Simulation summary

r2SCAN+rVV10 predicts that C5H4CuN3O (space group Pnma, orthorhombic) has a Vzz(Cu) of 5.01 ×10²¹ V/m², an EFG asymmetry (Cu) of 0.79, a size of the Cu NMR quadrupolar coupling CQ of 26.6 MHz, a highest nuclear quadrupole resonance frequency of copper of 14.6 MHz, a Vzz(O) of 9.33 ×10²¹ V/m² and an EFG asymmetry (O) of 0.19.

r2SCAN+rVV10 gives TaSrKS4 (space group P2_1/m, monoclinic) a Vzz(K) of -0.44 ×10²¹ V/m², an EFG asymmetry (K) of 0.36, a size of the K NMR quadrupolar coupling CQ of 0.641 MHz, a highest nuclear quadrupole resonance frequency of potassium of 0.327 MHz, a Vzz(Sr) of 3.97 ×10²¹ V/m² and an EFG asymmetry (Sr) of 0.58.

r2SCAN+rVV10 gives C6H8N2O6 (space group C2/c, monoclinic) a Vzz(N) of -9.57 ×10²¹ V/m², an EFG asymmetry (N) of 0.41, a size of the N NMR quadrupolar coupling CQ of 4.73 MHz and a highest nuclear quadrupole resonance frequency of nitrogen of 4.03 MHz.

r2SCAN gives Ir5Y2GeB2 (space group P4/mbm, tetragonal) a Vzz(Y) of -5.44 ×10²¹ V/m², an EFG asymmetry (Y) of 0.37, a Vzz(Ge) of 5.13 ×10²¹ V/m², an EFG asymmetry (Ge) of 0.00, a size of the Ge NMR quadrupolar coupling CQ of 24.3 MHz and a highest nuclear quadrupole resonance frequency of germanium of 4.05 MHz.

r2SCAN predicts that Li4CrTi3S8 (space group Cm) has a Vzz(Cr) of -0.99 ×10²¹ V/m², an EFG asymmetry (Cr) of 0.09, a size of the Cr NMR quadrupolar coupling CQ of 3.58 MHz and a highest nuclear quadrupole resonance frequency of chromium of 1.79 MHz.

r2SCAN predicts that AgPt2Mg (space group I4/mmm, tetragonal) has a Vzz(Mg) of -0.96 ×10²¹ V/m², an EFG asymmetry (Mg) of 0.00, a size of the Mg NMR quadrupolar coupling CQ of 4.60 MHz, a highest nuclear quadrupole resonance frequency of magnesium of 1.38 MHz, a Vzz(Ag) of -7.28 ×10²¹ V/m² and an EFG asymmetry (Ag) of 0.00.

r2SCAN+rVV10 predicts that PF5 (space group I4/m, tetragonal) has a Vzz(P) of 11.7 ×10²¹ V/m² and an EFG asymmetry (P) of 0.00.

r2SCAN gives Ga2Ni4YLa2 (space group C2/m, monoclinic) a Vzz(La) of 7.42 ×10²¹ V/m², an EFG asymmetry (La) of 0.21, a size of the La NMR quadrupolar coupling CQ of 37.0 MHz, a highest nuclear quadrupole resonance frequency of lanthanum of 7.88 MHz, a Vzz(Y) of -7.66 ×10²¹ V/m² and an EFG asymmetry (Y) of 0.43.